{"formula": "BaIn2O4", "sg": "Pnma", "xc": "r²SCAN", "vibrational Helmholtz free energy at 50 K [meV/atom]": 52, "vibrational Helmholtz free energy at 100 K [meV/atom]": 50, "vibrational Helmholtz free energy at 200 K [meV/atom]": 39, "vibrational Helmholtz free energy at 298 K [meV/atom]": 18, "vibrational Helmholtz free energy at 600 K [meV/atom]": -82, "vibrational Helmholtz free energy at 1000 K [meV/atom]": -273}
{"formula": "hexagonal Ni₃C", "sg": "P6₃22", "xc": "r²SCAN", "bulk modulus [GPa]": 232}
{"formula": "triclinic Cu₂Pt₃O₈", "sg": "P1̄", "xc": "r²SCAN", "energy above the convex hull [meV/atom]": 74, "cohesive energy per atom [eV atom⁻¹]": 4.25, "density ρ [g/cm³]": 9.34, "ΔHf (incl. SOC) [eV atom⁻¹]": -0.616}
{"formula": "hexagonal SrCu₂", "sg": "P6/mmm", "xc": "r²SCAN", "ε1 at 633 nm": -5.0, "imaginary relative permittivity (2nk) at 633 nm": 10}